Simulation summary

We ran r²SCAN on LiO2 (Cmc21) and found that its unit cell volume (Z = 4) is 105.4 Å³ and its volume per atom is 8.780 Å³.

We ran r²SCAN on TaMg₄N₄ (P-1, no. 2) and found that its unit cell volume is 423.4 Å³, its number of formula units Z is 4 and its volume per atom is 11.76 Å³.

When Si₂Al (P4/mmm, no. 123) is calculated with MACE-MPA-0 (machine-learned potential), the unit cell volume (Z = 1) is 47.29 Å³ and the volume per atom is 15.76 Å³.

We ran r²SCAN on Li₂NaPO₄ (Cmc2₁, no. 36) and found that its unit cell volume (Z = 4) is 328.0 Å³.

When InGa6P7 (I-4m2) is calculated with PET-OMat-S (machine-learned potential), the unit cell volume is 605.2 Å³ and the number of formula units Z is 2.

We ran r²SCAN on CuNi₂Au₄Co (P4mm, no. 99) (remark: doubtful) and found that its unit cell volume is 114.3 Å³ and its number of formula units Z is 1.

When ZnTi₆As₂ (P-62m, no. 189) is calculated with DFT-LDA, the unit cell volume is 138.0 Å³ and the number of atoms in the cell is 9.

We ran r²SCAN on Y₈Si₃SeS₄ (R-3m, no. 166) and found that its unit cell volume (hexagonal axes) is 1114 Å³ and its number of atoms in the cell is 48.

When HfSe₂ (Pa-3, no. 205) is calculated with PET-MAD-S 1.6+D3(BJ) (machine-learned potential), the unit cell volume (Z = 4) is 281.9 Å³.

We ran DFT-LDA on Zn₃P₂ (Pn-3m, no. 224) and found that its unit cell volume (Z = 2) is 173.2 Å³ and its volume per atom is 17.32 Å³.

We ran vdW-DF-cx on In₃RhIrTi₃ (P-6, no. 174) and found that its unit cell volume (8 atoms) is 139.5 Å³.

When Be₄CdS₅ (R3m, no. 160) is calculated with r²SCAN, the unit cell volume (hexagonal axes, Z = 3) is 491.1 Å³ and the volume per atom is 16.37 Å³.

We ran MACE-MPA-0 (machine-learned potential) on ZrRuNiSi2 (F222) and found that its unit cell volume (Z = 4) is 294.5 Å³ and its volume per atom is 14.73 Å³.

We ran r²SCAN on SnGa₃Sr (Imm2, no. 44) and found that its unit cell volume is 238.0 Å³ and its number of atoms in the cell is 10.

We ran r²SCAN+rVV10 on TiRhNiAl (F-43m) and found that its unit cell volume is 212.4 Å³, its number of atoms in the cell is 16 and its volume per atom is 13.28 Å³.

We ran r²SCAN+rVV10 on GaRu₃C (Pm-3m, no. 221) and found that its unit cell volume (Z = 1) is 63.33 Å³ and its volume per atom is 12.67 Å³.